Ba2RhBi6 in P-3m1 by r2SCAN+rVV10 → ρ × λ (worst axis) 38.0 ×10⁻¹⁶ Ω m²
NaSrCuF6 in P312 by DFT (r2SCAN) → VB1–VB2 splitting in the spin channel of the VBM 0.00 eV